Computed values

cubic hafnium(IV) nitride (space group #220) was studied in r2SCAN meta-GGA, where its nearest-neighbour bond length d(Hf–N) equals 2.19 Å. Mg3NiGa3Ge2 (space group P-62m) was studied in r2SCAN meta-GGA, where its nearest-neighbour bond length d(Ni–Ga) equals 2.51 Å, its nearest-neighbour bond length d(Ga–Ge) equals 2.62 Å and its nearest-neighbour bond length d(Mg–Ni) equals 2.63 Å. K2LiAgF6 (space group #225) was studied in r2SCAN meta-GGA, where its nearest-neighbour bond length d(Li–F) equals 2.01 Å, its nearest-neighbour bond length d(Ag–F) equals 2.07 Å and its nearest-neighbour bond length d(K–F) equals 2.89 Å. ErInSnCl6 (space group #149) was studied in r2SCAN+rVV10, where its nearest-neighbour bond length d(Er–Cl) equals 2.61 Å, its nearest-neighbour bond length d(Sn–Cl) equals 2.83 Å and its nearest-neighbour bond length d(In–Cl) equals 3.14 Å. Within r2SCAN+rVV10, C19H14N4OS (space group #2) is found to have a nearest-neighbour bond length d(C–H) of 1.08 Å, a nearest-neighbour bond length d(C–O) of 1.23 Å, a nearest-neighbour bond length d(C–N) of 1.33 Å, a shortest N–N distance of 1.35 Å, a shortest C–C distance of 1.38 Å and a nearest-neighbour bond length d(C–S) of 1.73 Å. Within r2SCAN+rVV10, Cs3AcSc2Te6 (space group #12) is found to have a nearest-neighbour bond length d(Sc–Te) of 2.99 Å, a nearest-neighbour bond length d(Ac–Te) of 3.28 Å and a nearest-neighbour bond length d(Cs–Te) of 3.65 Å. ScRuPtAl (space group #216) was studied in r2SCAN meta-GGA, where its nearest-neighbour bond length d(Ru–Al) equals 2.70 Å, its nearest-neighbour bond length d(Sc–Pt) equals 2.70 Å and its nearest-neighbour bond length d(Sc–Ru) equals 2.70 Å. Within r2SCAN+rVV10, Gd2NBr3 (space group P-1) is found to have a nearest-neighbour bond length d(Gd–N) of 2.23 Å and a nearest-neighbour bond length d(Gd–Br) of 2.83 Å. YMnSi2 (space group #63) was studied in r2SCAN meta-GGA, where its shortest Si–Si distance equals 2.32 Å, its nearest-neighbour bond length d(Mn–Si) equals 2.37 Å and its nearest-neighbour bond length d(Y–Si) equals 3.00 Å. CsHfCl5 (space group Immm) was studied in r2SCAN+rVV10, where its nearest-neighbour bond length d(Hf–Cl) equals 2.40 Å and its nearest-neighbour bond length d(Cs–Cl) equals 3.64 Å. Within r2SCAN meta-GGA, Ni3B (trinickel boride) (space group #63) is found to have a nearest-neighbour bond length d(Ni–B) of 2.01 Å. Ti2Si3 (space group Fmmm) was studied in r2SCAN meta-GGA, where its shortest Si–Si distance equals 2.32 Å and its nearest-neighbour bond length d(Ti–Si) equals 2.58 Å. MoRh6Pt2 (space group #12) was studied in r2SCAN meta-GGA, where its shortest Rh–Rh distance equals 2.64 Å, its nearest-neighbour bond length d(Mo–Rh) equals 2.69 Å and its nearest-neighbour bond length d(Rh–Pt) equals 2.69 Å. CdZnO2 (space group #156) was studied in r2SCAN meta-GGA, where its nearest-neighbour bond length d(Zn–O) equals 1.94 Å and its nearest-neighbour bond length d(Cd–O) equals 2.16 Å. Within r2SCAN meta-GGA, Ce(AsO4)Cl (space group #12) is found to have a nearest-neighbour bond length d(As–O) of 1.66 Å, a nearest-neighbour bond length d(Ce–O) of 2.20 Å and a nearest-neighbour bond length d(Ce–Cl) of 2.79 Å. Within r2SCAN meta-GGA, SrCuAsF (space group P4/nmm) is found to have a nearest-neighbour bond length d(Cu–As) of 2.43 Å and a nearest-neighbour bond length d(Sr–F) of 2.48 Å.